DFT results

Task: estimate the PBEsol result for KCo2P2 (potassium cobalt phosphide) (No. 139).
Answer: density 4.260 g/cm³, mean distance to the nearest neighbour 2.395 Å, lattice constant a 3.618 Å, lattice constant c 13.04 Å and mean distance from the K site to its 20 nearest neighbours 3.527 Å

Task: estimate the r²SCAN+U result for VP2O7 (No. 14).
Answer: density 2.55 g/cm³ and energy above competing phases 8 meV/atom

Q: What does r²SCAN give for CaFeNiP2 (calcium iron nickel phosphide) (No. 119)?
A: The density is 4.85 g/cm³, the energy above competing phases is 3 meV/atom, the cohesive energy is 4.47 eV/atom and the states at Fermi level is 0.36 per eV per atom.

Q: What does rVV10 give for Ti2SSe3 (No. 25)?
A: The density is 4.575 g/cm³, the mean distance to the nearest neighbour is 2.556 Å, the lattice constant a is 3.493 Å, the lattice constant b is 12.53 Å, the lattice constant c is 6.048 Å and the mean distance from the Ti site to its 6 nearest neighbours is 2.569 Å.

Task: estimate the r²SCAN+rVV10 result for amorphous Sn80Al20 oxide (remark: a learned potential made the glass).
Answer: density 6.09 g/cm³

Q: What does r²SCAN give for LiMnCoGe (lithium manganese cobalt germanide) (No. 216)?
A: The density is 6.76 g/cm³, the energy above competing phases is 132 meV/atom, the cohesive energy is 3.54 eV/atom and the states at Fermi level is 0.44 per eV per atom.

Task: estimate the r²SCAN result for Ni3SnS4 (C2).
Answer: density 4.82 g/cm³

Q: What does r²SCAN give for InAl3O6 (Pna21)?
A: The density is 4.81 g/cm³, the energy above competing phases is 44 meV/atom and the cohesive energy is 5.92 eV/atom.

Q: What does r²SCAN give for Ca4LiB3N6 (No. 229)?
A: The density is 2.65 g/cm³, the energy above competing phases is -41 meV/atom and the cohesive energy is 5.43 eV/atom.
In experiments on it, the density is 2.626 g/cm³ (cubic, X-ray density).

Task: estimate the r²SCAN result for MgCd3O4 (magnesium cadmium oxide) (No. 139).
Answer: density 7.140 g/cm³, mean distance to the nearest neighbour 2.227 Å, lattice constant a 4.609 Å, lattice constant c 9.320 Å and mean distance from the Cd site to its 6 nearest neighbours 2.345 Å

Task: estimate the r²SCAN+rVV10 result for glassy Ge0.6Ta0.4O2.2 (remark: a learned potential made the glass).
Answer: density 5.355 g/cm³, Young's modulus 70.483 GPa, mean coordination of the cations 4.768, mean bond length 1.849 Å and formation energy -2.268 eV/atom

Task: estimate the r²SCAN result for Ra2HBr2F (No. 129).
Answer: density 6.31 g/cm³, energy above competing phases 0 meV/atom and cohesive energy 3.95 eV/atom

Q: What does r²SCAN give for melt-quenched amorphous Ni0.8Pd0.2 (remark: a learned potential made the glass)?
A: The density is 9.63 g/cm³.

Q: What does r²SCAN give for the Fe-Al compound Fe4Al (No. 87)?
A: The density is 6.83 g/cm³, the energy above competing phases is 68 meV/atom, the cohesive energy is 4.54 eV/atom and the states at Fermi level is 0.64 per eV per atom.

Q: What does PBEsol give for ThCr2Si2-type SrCo2Si2 (I4/mmm)?
A: The density is 5.46 g/cm³ and the states at Fermi level is 0.38 per eV per atom.

Task: estimate the r²SCAN result for AlRuO4 (aluminum ruthenium oxide) (No. 65).
Answer: density 5.44 g/cm³, cohesive energy 5.51 eV/atom and states at Fermi level 0.128 per eV per atom

Task: estimate the r²SCAN result for LiSr2Nb5O10 (lithium strontium niobium oxide) (No. 4).
Answer: density 5.81 g/cm³ and cohesive energy 6.44 eV/atom

Task: estimate the r²SCAN result for MgHfCoGa (F-43m) (remark: doubtful: a missing or small moment may come from starting with too little spin, or none).
Answer: density 8.772 g/cm³, mean distance to the nearest neighbour 2.731 Å, lattice constant a 6.308 Å and mean distance from the Co site to its 8 nearest neighbours 2.731 Å

Task: estimate the r²SCAN result for YMn2Si2 (I4/mmm).
Answer: density 5.36 g/cm³, energy above competing phases -49 meV/atom, cohesive energy 4.61 eV/atom and states at Fermi level 0.38 per eV per atom
Experiment gives it a density of 5.18 g/cm³ (ThCr2Si2 type, powder, 293 K, from lattice constants, neutron diffraction).

Task: estimate the r²SCAN result for RhLaGeSi (No. 11).
Answer: density 7.18 g/cm³

Q: What does r²SCAN give for cubic distrontium silicide (No. 225)?
A: The density is 3.04 g/cm³ and the cohesive energy is 3.21 eV/atom.

Task: estimate the r²SCAN+rVV10 result for amorphous Ge26Se39S35 (remark: a learned potential made the glass).
Answer: density 3.442 g/cm³, Young's modulus 14.092 GPa, mean coordination 2.517, mean bond length 2.297 Å and formation energy -0.179 eV/atom

Task: estimate the r²SCAN+rVV10 result for glassy Si0.64B0.2Ge0.16O1.9 (remark: a learned potential made the glass).
Answer: density 2.383 g/cm³, Young's modulus 52.7 GPa, mean coordination of the cations 3.80, mean bond length 1.601 Å and formation energy -2.67 eV/atom

Q: What does r²SCAN+rVV10 give for AlAgTeSe (No. 24)?
A: The density is 5.22 g/cm³, the energy above competing phases is 27 meV/atom and the cohesive energy is 3.57 eV/atom.

Q: What does r²SCAN give for PrMo6S8 (praseodymium molybdenum sulfide) (No. 148)?
A: The density is 5.77 g/cm³, the energy above competing phases is -52 meV/atom and the states at Fermi level is 0.40 per eV per atom.

Q: What does r²SCAN give for UIn3 (Pm-3m)?
A: The density is 9.74 g/cm³, the energy above competing phases is -126 meV/atom, the cohesive energy is 3.47 eV/atom and the states at Fermi level is 0.46 per eV per atom.

Q: What does r²SCAN+rVV10 give for glassy Si0.61Zr0.21Ge0.18O2 (remark: a learned potential made the glass)?
A: The density is 3.088 g/cm³, the Young's modulus is 62.687 GPa, the mean coordination of the cations is 4.230, the mean bond length is 1.739 Å and the formation energy is -2.850 eV/atom.

Task: estimate the r²SCAN+rVV10 result for AgCo2InTe6 (silver cobalt indium telluride) (No. 1).
Answer: density 6.89 g/cm³, energy above competing phases 69 meV/atom, cohesive energy 3.26 eV/atom and states at Fermi level 0.18 per eV per atom

Task: estimate the r²SCAN result for Nd3CuGeS7 (P63).
Answer: density 5.01 g/cm³ and energy above competing phases -52 meV/atom
As measured, it has a density of 5.123 g/cm³ (hexagonal, calculated from X-ray cell).

Q: What does r²SCAN+rVV10 give for PbLi2GeS4 (No. 121)?
A: The density is 4.25 g/cm³, the energy above competing phases is -21 meV/atom and the cohesive energy is 3.79 eV/atom.
Measurements on it find a density of 4.244 g/cm³ (tetragonal, 173 K, calculated from X-ray cell).

Task: estimate the r²SCAN+rVV10 result for In5Ge5Si5AsP4 (No. 31).
Answer: density 4.55 g/cm³, energy above competing phases 26 meV/atom and cohesive energy 3.89 eV/atom

Task: estimate the r²SCAN result for the W-Mo compound WMo2 (No. 67).
Answer: density 13.22 g/cm³, mean distance to the nearest neighbour 2.727 Å, lattice constant a 3.158 Å, lattice constant b 4.474 Å, lattice constant c 13.36 Å and mean distance from the W site to its 14 nearest neighbours 2.919 Å